Computed values

Q: What does HISS give for the (001) surface of Al12Si [Im-3] (11.4 Å film)?
A: The mean density of states in a window of roughly ±0.2 eV centred on E_F is 0.325 states/eV per atom.